Calculations on Al3InSb4 in Fmmm with r²SCAN-L yield a volume of the unit cell of 792.7 Å³, a number of atoms in the cell of 32 and a volume per atom of 24.77 Å³.
Calculations on BeLiN in P4/nmm with r2SCAN yield a volume of the unit cell of 43.08 Å³ and a number of formula units Z of 2.
Calculations on SnAu2K2S4 in P-1 with rev-vdW-DF2 yield a volume of the unit cell (18 atoms) of 484.4 Å³.
With r²SCAN+U, we obtain for perovskite lanthanum vanadite in Pnma a volume of the unit cell of 243.2 Å³, a number of atoms in the cell of 20 and a volume per atom of 12.16 Å³.